{"compound": "CoRu3Sc4", "space_group": "Fmmm", "method": "PET-OMat-S (machine-learned potential)", "unit-cell volume (Z = 4) [Å³]": 520.0, "volume per atom [Å³]": 16.25}
{"compound": "Ni11Mg", "space_group": "P-3m1", "method": "r2SCAN", "unit cell volume [Å³]": 130.6, "number of atoms in the cell": 12}